Computed values

titanium niobium boride (Ti<sub>2</sub>NbB<sub>6</sub>) in R-3m
functional: PBEsol
bulk modulus: 279 GPa

manganese iron technetium oxide (MnFe<sub>2</sub>TcO<sub>6</sub>) in P-1
functional: r2SCAN+U
magnetic moment per atom: 0.20 μB per atom